Formula	Symmetry	Theory	Result
Mn₂La₂Si₂C	C2/m	r2SCAN	per-atom electron population of the occupied La(5d) states 2.2; per-atom electron population of the occupied La(4f) states 0.2; DOS-weighted average of E − EF over occupied La 4f states -1.98 eV; per-atom electron population of the occupied Mn(3d) states 5.7; DOS-weighted average of E − EF over occupied Mn 3d states -2.81 eV; per-atom electron population of the occupied Si(3p) states 3.1
LaRbCl₄	Pnma	r²SCAN+rVV10	per-atom electron population of the occupied Rb(4p) states 6.0; centre of gravity of the occupied Rb 4p states with respect to the top of the valence band -8.31 eV; per-atom electron population of the occupied La(5d) states 1.5; per-atom electron population of the occupied La(4f) states 0.2; centre of gravity of the occupied La 4f states with respect to the top of the valence band -1.26 eV; per-atom electron population of the occupied Cl(3p) states 5.5
SnGa₂Pd₂Sc	P3̄m1	r2SCAN	per-atom electron population of the occupied Ga(4p) states 2.1; DOS-weighted average of E − EF over occupied Ga 4p states -3.56 eV; per-atom electron population of the occupied Sn(5s) states 1.3; DOS-weighted average of E − EF over occupied Sn 5s states -7.53 eV; per-atom electron population of the occupied Sn(5p) states 2.5; DOS-weighted average of E − EF over occupied Sn 5p states -3.63 eV
PuYCsI₆	P312	r²SCAN+U	per-atom electron population of the occupied I(5p) states 5.4; centre of gravity of the occupied I 5p states with respect to the top of the valence band -3.99 eV
Ti₃SbN	Cmcm	r2SCAN	per-atom electron population of the occupied Ti(3d) states 2.9; DOS-weighted average of E − EF over occupied Ti 3d states -2.18 eV; per-atom electron population of the occupied Sb(5s) states 1.5; DOS-weighted average of E − EF over occupied Sb 5s states -10.80 eV; per-atom electron population of the occupied Sb(5p) states 3.7; DOS-weighted average of E − EF over occupied Sb 5p states -4.16 eV
potassium tetraiodopalladate	I4/mmm	r²SCAN+rVV10	per-atom electron population of the occupied K(3p) states 6.0; centre of gravity of the occupied K 3p states with respect to the top of the valence band -13.13 eV; per-atom electron population of the occupied Pd(4d) states 9.2; centre of gravity of the occupied Pd 4d states with respect to the top of the valence band -1.81 eV; per-atom electron population of the occupied I(5p) states 5.4; centre of gravity of the occupied I 5p states with respect to the top of the valence band -1.75 eV
CaAcMg2	Fm-3m	r2SCAN	per-atom electron population of the occupied Ac(6d) states 3.4; DOS-weighted average of E − EF over occupied Ac 6d states -1.17 eV; per-atom electron population of the occupied Ac(5f) states 0.3; DOS-weighted average of E − EF over occupied Ac 5f states -0.83 eV
Sn₂Ni₂Ba	C2/m	r2SCAN	per-atom electron population of the occupied Ba(5p) states 6.0; DOS-weighted average of E − EF over occupied Ba 5p states -13.68 eV; per-atom electron population of the occupied Ni(3d) states 9.0; DOS-weighted average of E − EF over occupied Ni 3d states -1.67 eV; per-atom electron population of the occupied Sn(5s) states 1.6; DOS-weighted average of E − EF over occupied Sn 5s states -7.46 eV